{"formula": "Sc4CSe3", "sg": "Cmmm, No. 65", "xc": "MACE-MPA-0 (machine-learned potential)", "unit cell volume [Å³]": 292.6, "number of atoms in the cell": 16}
{"formula": "Cs3ErTe3", "sg": "C2/m", "xc": "r2SCAN+rVV10", "unit-cell volume (Z = 4) [Å³]": 1445}
{"formula": "KTaTe2", "sg": "P63/mmc", "xc": "r2SCAN+rVV10", "unit-cell volume (8 atoms) [Å³]": 220.2}
{"formula": "Cr2F5", "sg": "C2/c, No. 15", "xc": "PBE", "unit cell volume (Z = 4) [Å³]": 375.8}